Computed values

* LaRh2GaSn (P4/nmm): r²SCAN reflectance at 450 nm 52 %, reflectance at 550 nm 54 %, reflectance at 633 nm 48 %, reflectance at 650 nm 47 %
* CuO$_{12}$P$_4$Zn (#15): r²SCAN+U ΔE$_f$ -2.19 eV per atom
* HfIr$_2$Ti (#123), 1 + 1 superlattice: HSE06 (remark: doubtful: it includes the strain energy of another functional's geometry) ΔE$_f$ -1.03 eV per atom
* C3H3AgN2O3S (P21/c, monoclinic): r²SCAN+rVV10 hole effective mass along b 7.5 m₀